| Crystal | Space group | Theory | Crystallographic density D_x [g/cm3] | Signed distance to the hull of all other phases (positive above) [meV per atom] | Cohesive energy (E_coh) [eV per atom] |
|---|---|---|---|---|---|
| NiAsP | Cc, No. 9 | PBE | 5.51 | 83 | 3.99 |